Computed values

Mg5Se2Te3 [I-4m2] | PET-OMAD-S (machine-learned potential) | lowest optical phonon at the zone centre (negative if imaginary) 36.50 cm⁻¹